Computed values

ScZr₂Zn₃ (P4/mmm, tetragonal) / DFT-r2SCAN / formation energy from the elements -0.34 eV per atom
Hg(AsF₆)F (P2₁/c, monoclinic) / r²SCAN+rVV10 / formation energy from the elements -2.11 eV per atom
Sr2MgHg3 (Cm) / GAM (remark: doubtful: it includes the strain energy of another functional's geometry) / formation energy from the elements -0.01 eV per atom
Bi4(P2Se6)3 (P-1) / r²SCAN+rVV10 / formation energy from the elements -0.25 eV per atom
HfV₂O₄ (Imma, orthorhombic) / DFT-r2SCAN / formation energy from the elements -2.86 eV per atom
Mg₂PdAg (Fm-3m, cubic) / DFT-r2SCAN / formation energy from the elements -0.46 eV per atom
CaNS₃ (R-3, rhombohedral) / rev-vdW-DF2 / formation energy from the elements -0.55 eV per atom
La₂NbPt₃Ge₄ (P-4m2, tetragonal) / DFT-r2SCAN / formation energy from the elements -0.94 eV per atom
C15H9I2N (P-1) / r²SCAN+rVV10 / formation energy from the elements 0.09 eV per atom
Cs2Hg2UTe4 (P2/m) / r²SCAN+rVV10 / formation energy from the elements -0.88 eV per atom
MgCd₃ (P6₃/mmc, hexagonal) / DFT (LDA) / formation energy from the elements -0.09 eV per atom [experimental value: formation enthalpy = -20.8 kJ/mol for MgCd3, or -0.0538 eV/atom (298 K)]
Ni₃Sn₄ (C2/m, monoclinic) / r²SCAN+rVV10, corrected for spin-orbit coupling / formation energy from the elements -0.21 eV per atom [experimental value: formation enthalpy = -168 kJ/mol, or -0.249 eV/atom (298 K)]